Crystal	Symmetry	System	Method	Remark	Energy of substitution [eV]
MgHf₂Zr	P4mm	substitutional indium on the magnesium site (In_{Mg}), 1 out of 9	optB86b-vdW	doubtful: it includes the strain energy of another functional's geometry	-0.82
CaZn2GaAl	I-4m2	Cd substituting for Zn, 1 in 10	BEEF-vdW	doubtful: it includes the strain energy of another functional's geometry	0.47
Pd₂B	Pnnm	substitutional phosphorus on the boron site (P_{B}), 1 out of 8	HSE06	-	-0.18
VWRh₆	P6̄m2	substitutional titanium on the vanadium site (Ti_{V}), 1 out of 6	HSE06	doubtful: it includes the strain energy of another functional's geometry	-1.31
LaIrSiP	P4/nmm	Co substituting for Ir, 1 in 8	optB88-vdW	doubtful: it includes the strain energy of another functional's geometry	0.92
2H-MoTe2	P63/mmc	Li substituting for Mo, 1 in 8	r2SCAN+rVV10	-	1.80
johachidolite CaAlB₃O₇	-	substitutional zinc on the aluminum site (Zn_{Al}), 1 out of 4	PBEsol	-	5.85
SnSb2Te4	R-3m	Lu substituting for Sb, 1 in 8	PBEsol	doubtful: it includes the strain energy of another functional's geometry	-2.78
SnGe3	Cm	In substituting for Ge (site 10 of 12), 1 in 36	HSE06	doubtful: it includes the strain energy of another functional's geometry	0.39
TiRh₃	Pm3̄m	substitutional copper on the titanium site (Cu_{Ti}), 1 out of 8	PBEsol	-	3.15
MnFeBr₄	R3̄m	substitutional selenium on the bromine site (Se_{Br}) (next to 3 Mn), 1 out of 16	rVV10	-	1.46
Y₄AgIn	P4/mmm	substitutional palladium on the silver site (Pd_{Ag}), 1 out of 4	MS-PBEl	doubtful: it includes the strain energy of another functional's geometry	-0.94
BaNb₄O₆	Cmmm	substitutional phosphorus on the oxygen site (P_{O}) (4-fold site), 1 out of 18	r2SCAN+D3(BJ)	doubtful: it includes the strain energy of another functional's geometry	6.55
Ba₂Pd₃AgIn₄	C222	substitutional cadmium on the indium site (Cd_{In}) (site 2 of 3), 1 out of 12	PBEsol	-	0.35
2H-silicon carbide	-	substitutional vanadium on the silicon site, 1 out of 18	PBEsol	-	2.43
AuAgC4N4	P2/c	As substituting for N (site 2 of 2), 1 in 16	r2SCAN+D3(BJ)-ATM	-	2.23
fcc palladium	-	substitutional titanium atom (Ti_{Pd}), 1 out of 27	rMS-RPBEl	-	-3.51
BaGa2Se4	Cccm	P substituting for Se (site 1 of 2), 1 in 16	r2SCAN	-	2.36
zero-dimensional perovskite Cs4PbBr6	R-3c	Bi substituting for Pb, 1 in 4	PBEsol+D3	doubtful: it includes the strain energy of another functional's geometry	2.22
ordered Sn₀.₂₅Ge₀.₅Si₀.₂₅Se₂	P2	substitutional antimony on the selenium site (Sb_{Se}) (next to 1 Si and 1 Sn), 1 out of 16	r2SCAN+D3(BJ)-ATM	-	1.61
Al₃PAs₂	Pm	substitutional antimony on the phosphorus site (Sb_{P}) (site 1 of 2), 1 out of 8	r2SCAN	-	1.24
Sc6PtSn2	P31m	Sb substituting for Sn, 1 in 12	HSE06	-	-0.57
Nb₃ReSe₈	-	substitutional tungsten on the niobium site (W_{Nb}) (site 3 of 3) in a sheet, 1 out of 9	r2SCAN	doubtful	1.40
FeIr₃	P4/mmm	substitutional magnesium on the iridium site (Mg_{Ir}) (site 1 of 2), 1 out of 24	r2SCAN	doubtful: it includes the strain energy of another functional's geometry	-0.22
ordered Ge₀.₂Si₀.₈	I4₁/a	substitutional antimony on the germanium site (Sb_{Ge}), 1 out of 8	OFR2	doubtful: it includes the strain energy of another functional's geometry	1.01
ordered Mg₀.₂₅Cd₀.₅Hg₀.₂₅S	I4̄2m	substitutional beryllium on the magnesium site (Be_{Mg}), 1 out of 4	r2SCAN+D3(BJ)-ATM	-	1.20
Sr₃BeN₂O	P4/mmm	substitutional magnesium on the beryllium site (Mg_{Be}), 1 out of 4	r2SCAN	-	2.37
CrPd₂Au	P4/mmm	substitutional lithium on the gold site (Li_{Au}), 1 out of 8	PBEsol	-	-0.08
Hf₂ZrTaS₈	P2/m	substitutional bismuth on the hafnium site (Bi_{Hf}) (site 1 of 2), 1 out of 4	HSE06+D3(BJ)	-	5.52
Y3Pd2Sn3	P31m	Co substituting for Pd, 1 in 6	PET-OMat-S (machine-learned potential)	-	1.54
TiCoSi	P6̄2m	substitutional silver on the cobalt site (Ag_{Co}), 1 out of 9	r2SCAN	-	1.70
antimony sulfide iodide (SbSI)	C2/m	substitutional bromine on the iodine site (Br_{I}), 1 out of 12	SevenNet-0+D3(BJ) (machine-learned potential)	-	-0.23